{"formula": "hafnium niobium carbide (HfNb3C4)", "sg": "Pm-3m, No. 221", "xc": "r2SCAN, harmonic", "lattice vibrational entropy (r2SCAN, T = 298 K) [J/(mol K)]": 149.6, "maximum Γ-point phonon frequency ω_max (r²SCAN, no non-analytic term correction) [cm⁻¹]": 634, "largest imaginary phonon frequency (r2SCAN, given as negative, 0 if none) [cm⁻¹]": 0, "r2SCAN wavenumber of the lowest Γ-point optical phonon (negative when imaginary) [cm⁻¹]": 182, "r²SCAN mean phonon frequency [cm⁻¹]": 372, "phonon zero-point energy computed with the r2SCAN functional [meV/atom]": 69.2}
{"formula": "WPd2", "sg": "Immm", "xc": "DFT (PBEsol)", "lowest ω_opt(Γ) (< 0 if imaginary) [cm⁻¹]": 121.8, "αV/3 (300 K) [ppm/K]": 7.657, "Grüneisen coefficient at a temperature of 300 K": 2.281, "isobaric heat capacity Cp at T = 300 K [J/(mol K)]": 73.44, "entropy (298.15 K) [J/(mol K)]": 102.15}